r²SCAN+U gives Na3CaFe2P3O12 in #2 a lowest optical phonon frequency of 67 cm-1.